crystal & space group & functional & result \\
\hline
NiGdBC & P4/nmm, #129 & DFT (r2SCAN) & cell volume 98.48 Å³; number of atoms in the cell 8; volume per atom 12.31 Å³ \\
Nb$_4$AsP$_3$ & C2, #5 & BLYP & cell volume V 277.8 Å³; number of formula units Z 2 \\
RhIrMnHf & F-43m, #216 & PET-OMat-S (machine-learned potential) & volume of the conventional unit cell 253.8 Å³; number of atoms in the cell 16 \\
Zr3Al & Pm-3m & MACE-MPA-0 (machine-learned potential) & unit cell volume (4 atoms) 83.97 Å³ \\
TiMo5 & P2/m & EAM (force field) & unit cell volume 95.55 Å³; number of atoms in the cell 6 \\
PtHf$_4$Si$_5$ & C2/m, #12 & DFT (r2SCAN) & cell volume (Z = 2) 325.8 Å³ \\
Ca3Hf2Ge & P21/m & DFT (r2SCAN) & conventional cell volume (Z = 12) 2172 Å³ \\
AlNb$_2$Sb$_3$ & P-4m2, #115 & MACE-MPA-0 (machine-learned potential) & cell volume 122.7 Å³; number of atoms in the cell 6 \\
Sn$_6$Mn & Cmcm, #63 & DFT (r2SCAN) & volume of the unit cell 714.1 Å³; number of atoms in the cell 28 \\
Ba5P4 & Cmce & DFT (r2SCAN) & unit cell volume (36 atoms) 1184 Å³; volume per atom 32.89 Å³ \\
SbSeI & Pnma & PET-OMAD-S+D3(BJ) (machine-learned potential) & unit cell volume (Z = 4) 337.3 Å³; volume per atom 28.11 Å³ \\
ZnIr2S4 & C2/m & DFT (r2SCAN) & cell volume (14 atoms) 242.2 Å³; volume per atom 17.30 Å³ \\
ZnCuPtSr & R3m, #160 & hybrid DFT (HSE06) & unit cell volume (hexagonal axes) 263.3 Å³; number of formula units Z 3 \\
TbPdAuGe & Pna21 & DFT (PBE) & cell volume (Z = 4) 312.6 Å³; volume per atom 19.54 Å³ \\
Ga$_3$Ni & P4$_2$/mnm, #136 & DFT (LDA) & unit cell volume 243.6 Å³; number of atoms in the cell 16 \\
CdCu$_2$Cl$_4$ & P-42m, #111 & GFN1-xTB (tight binding) & cell volume 167.6 Å³; number of atoms in the cell 7; volume per atom 23.95 Å³ \\
CoSn$_2$ (cobalt distannide) & I4/mcm, #140 & DFT (r2SCAN) & volume of the conventional unit cell (Z = 4) 216.1 Å³ \\
In$_2$B$_2$PAs$_3$ & Pmm2, #25 & DFT (PBEsol) & unit cell volume (8 atoms) 155.2 Å³ \\
NbTaN$_2$ & Cm, #8 & PET-OMAD-S (machine-learned potential) & volume of the unit cell 270.3 Å³; number of formula units Z 6 \\
GaZn$_3$Ni$_3$ & R-3m, #166 & vdW-DF-C09 & cell volume (hexagonal axes) 266.0 Å³; number of atoms in the cell 21 \\
Bi$_2$Sr$_5$OS & P4/mmm, #123 & SevenNet-0 (machine-learned potential) & volume of the conventional unit cell (9 atoms) 288.4 Å³ \\
Ag$_2$LiGe & Fm-3m, #225 & DFT (LDA) & volume of the unit cell (16 atoms) 240.5 Å³; volume per atom 15.03 Å³ \\
Hg$_2$Pt$_3$ & P-3m1, #164 & MS0 & cell volume V (Z = 1) 83.06 Å³; volume per atom 16.61 Å³ \\
Hg2Tl7 & P-3m1 & r2SCAN+rVV10 & volume of the conventional unit cell (Z = 1) 254.3 Å³; volume per atom 28.26 Å³ \\